Computed values

Cr2MnNi9 in P4/mmm by DFT-r2SCAN => site moments (Cr) 2.47 μB, site moments (Mn) 3.58 μB
LiBaPuS3 in P21/m by r2SCAN+rVV10 => site moments (Pu) 4.71 μB
ScPt2O6 in P-31m by DFT-r2SCAN => site moments (Pt) 0.15 μB, site moments (O) 0.10 μB
ZnIrCo in I4mm by DFT-r2SCAN => site moments (Co) 1.94 μB, site moments (Ir) 0.58 μB, site moments (Zn) -0.04 μB
Sc5HfGa3 in P63/mcm by DFT-r2SCAN => site moments (Hf) 0.50 μB, site moments (Ga) -0.05 μB
Pt2RhNi2W in Pmc2_1 by DFT-r2SCAN => site moments (Rh) 0.08 μB
NbPuSr2O6 in C2/m by DFT-r2SCAN => site moments (Pu) 4.25 μB, site moments (Nb) 0.07 μB
Al8Mn4Hf in I4/mmm by DFT-r2SCAN => site moments (Hf) -0.27 μB, site moments (Mn) 2.60 μB
Au2EuSrP2 in P-3m1 by DFT-r2SCAN => site moments (Eu) 6.84 μB
PuAgNaCl5 in C2/c by r2SCAN+U => site moments (Pu) 4.72 μB
Sn2Pt9Ni in P4/mmm by DFT-r2SCAN => site moments (Ni) 1.37 μB
Co8FeZr3 in R3m by DFT-r2SCAN => site moments (Fe) 3.15 μB
Ir3RuCo in C2/m by DFT-r2SCAN => site moments (Co) 2.07 μB, site moments (Ru) -0.10 μB
C6H8CuN6O8 in P21/c by r2SCAN+rVV10 => site moments (Cu) 0.70 μB
RuKCs2Cl6 in Fm-3m by r2SCAN+rVV10 => site moments (Ru) 0.74 μB
NaPuWO8S in I-4 by DFT-r2SCAN => site moments (Pu) 4.45 μB